Computed values

compound; space group; theory; result
Zr₂S₃O; Pmc2₁; SevenNet-l3i5 (machine-learned potential); "unit cell volume (12 atoms) 193.2 Å³; volume per atom 16.10 Å³"
LiFePO₄ (lithium iron phosphate); Fdd2; PET-OMat-S (machine-learned potential); "cell volume 602.1 Å³; number of atoms in the cell 56"